orthorhombic CaIn5PdPt (space group Imm2) was studied in DFT (r2SCAN), where its computed band-gap energy equals 0.00 eV. monoclinic ordered In0.5Ga0.25Al0.25Te (space group C2) was studied in r2SCAN+rVV10 and r2SCAN, where its conduction-band Fröhlich electron–phonon coupling constant equals 0.584, its electron polaron stabilization energy equals 8.2 meV, its electron-polaron mass m_pol equals 0.33 m0 and its effective longitudinal optical phonon frequency equals 14 meV. Si0.361C0.295N0.344:H glass (39 at.% H, 2.007 g/cm3) was studied in r2SCAN+rVV10 (remark: a learned potential made the glass; this method failed its lab check; its conductivities tend to be low), where its harmonic Allen-Feldman heat conductivity at 300 K equals 0.728 W m-1 K-1 and its thermal diffusivity at 300 K equals 0.389 mm²/s. titanium yttrium oxide glass (Ti0.88Y0.12O1.94) was studied in r2SCAN+rVV10 (remark: a learned potential made the glass), where its harmonic phonon specific heat at 100 K equals 0.231 J/(g K), its harmonic phonon specific heat at 150 K equals 0.376 J/(g K), its harmonic phonon specific heat at 200 K equals 0.492 J/(g K), its harmonic phonon specific heat at 250 K equals 0.578 J/(g K), its harmonic phonon specific heat at 300 K equals 0.642 J/(g K) and its harmonic phonon specific heat at 400 K equals 0.724 J/(g K). double perovskite CrFeLa2O6 (space group P2_1/c) was studied in hybrid DFT (HSE06), where its computed band-gap energy equals 3.18 eV. rhombohedral BrH3S (space group R3m) (+1.5% [1-100] uniaxial strain) was studied in PBEsol+D4, where its lowest optical phonon frequency at Γ (imaginary shown as negative) equals 115.3 cm^-1. orthorhombic CuRh2V (space group Pmmn) was studied in DFT (r2SCAN), where its shear modulus equals 47.7 GPa, its Young's modulus equals 134 GPa, its Poisson's coefficient ν equals 0.41, its theoretical density equals 10.3 g/cc, its inverse volume compressibility equals 244 GPa and its elastic anisotropy (universal index) equals 11. Within DFT (r2SCAN), the (100) surface of LaIrSbO (space group P4/nmm) (8.4 Å film) is found to have a surface formation energy of 1.03 J/m^2. hexagonal Al5Mn2 (space group P6_3/mmc) was studied in DFT (r2SCAN) (remark: metallic, and in good metals electrons carry most of the heat), where its B/G ratio equals 1.39, its longitudinal sound velocity vL equals 7.15 km/s, its speed of sound (transverse waves) equals 4.33 km/s, its average speed of sound equals 4.78 km/s, its Debye temperature θD equals 582 K and its κ_min equals 1.5 W m-1 K-1. A (01-12) slab of rhombohedral Fe6Ge4Sc (space group R-3m) (Ge-terminated, with 2 Fe beneath) was studied in DFT (r2SCAN), where its isotropic surface stress f (tensile positive) equals 2.0 N/m. A Mg atom occupying an In lattice site (MgIn) in monoclinic As3Ga2In (space group Cc) was studied in r2SCAN+rVV10 with HSE06 band edges, where its (0/-) defect level above the top of the valence band equals 0.02 eV and its (0/-) defect level below the bottom of the conduction band equals 0.99 eV. Within r2SCAN+rVV10, monoclinic C11H11F3O4 (space group C2) is found to have a me*[010] of 1.6 m0 and a me*[100] of 4.9 m0. tetragonal F8Tl3U (space group I4/mmm) was studied in r2SCAN+U, where its ⟨q_Bader⟩(Tl) equals 0.92 e, its ⟨q_Bader⟩(U) equals 3.18 e and its ⟨q_Bader⟩(F) equals -0.74 e. Within r2SCAN+U, triclinic Ag7CoF12 (space group P-1) is found to have a mean Bader atomic volume of silver of 17.3 Å³, a mean Bader atomic volume of cobalt of 7.3 Å³ and a mean Bader atomic volume of fluorine of 12.5 Å³. orthorhombic sodium triniobate (NaNb3O8) (space group Pmmn) was studied in DFT (r2SCAN), where its effective mass of electrons equals 1.10 m0. Within LAK, a neutral Ge antisite on the Cd site (GeCd) in tetragonal Ag2CdGeTe4 (space group I-4) (32-atom supercell, referenced to the pure elements) (remark: doubtful: it includes the strain energy of another functional's geometry) is found to have a formation energy E_f of 1.88 eV. tetragonal AlAu2BSe4 (space group I-4) was studied in AK13, where its effective mass of electrons equals 0.14 m0. Within r2SCAN+rVV10, trigonal CaMg2N2(0001) covered by antifluorite Na2O(111) is found to have a work of separation of 0.449 J/m^2, a d_min (film–substrate) of 1.99 Å and an interface dipole of -2.21 eV. Ba2TeI2 (space group P-3m1) was studied in hybrid DFT (HSE06), where its computed direct gap Eg^dir equals 3.63 eV, its computed SOC-corrected band gap equals 3.04 eV and its computed spin-orbit-corrected direct band-gap energy equals 3.39 eV. Within DFT (r2SCAN), amorphous Ta74Si18Ge8 oxide (remark: a learned potential made the glass) is found to have a static dielectric constant ε0 of 13.300. Within hybrid DFT (HSE06), RhCu2 (space group P-3m1) is found to have a lowest optical phonon frequency at Γ (imaginary shown as negative) of 96.67 cm^-1. Within DFT (PBEsol), tetragonal ordered Ba0.5Sr0.5In (space group P4/mmm) is found to have a Debye characteristic temperature from elastic data of 179.1 K. orthorhombic B4MgOs3 (space group Cmcm) was studied in r2SCAN + spin-orbit coupling (remark: The undoped crystal's own electrons and holes change the coefficient by 10 μV/K or more up to 10²¹ per cm³ at 300 K, up to 10²¹ at 600 K and up to 10²¹ at 900 K, and the second set's often at heavier doping and lower temperature too. Those values, of which some even have their sign reversed, hang on the overlap, and on giving electrons and holes the same relaxation time. r2SCAN can close a real gap. HSE06 gives these bands no gap), where its conductivity-to-relaxation-time ratio (undoped, a direction, 300 K) equals 240 ×10¹⁸ per Ω m s, its conductivity-to-relaxation-time ratio (undoped, a direction, 600 K) equals 230 ×10¹⁸ per Ω m s, its conductivity-to-relaxation-time ratio (undoped, a direction, 900 K) equals 230 ×10¹⁸ per Ω m s, its intrinsic b-axis conductivity normalised by the relaxation time τ at 300 K equals 68 ×10¹⁸ per Ω m s and its intrinsic b-axis conductivity normalised by the relaxation time τ at 600 K equals 67 ×10¹⁸ per Ω m s. Within DFT (r2SCAN), monoclinic CaLi2S4Zr (space group P2/m) is found to have an E_f of -1.86 eV atom⁻¹.